Within r²SCAN with the gap of HSE06, with independent particles, ZnInAsSe in R3m is found to have a largest principal refractive index in the long-wavelength limit of 2.93 and an effective single-oscillator energy of 3.4 eV.
Within r²SCAN with the gap of HSE06, with independent particles, ThS2 in P-3m1 is found to have a largest principal refractive index in the long-wavelength limit of 2.47 and an effective single-oscillator energy of 6.3 eV.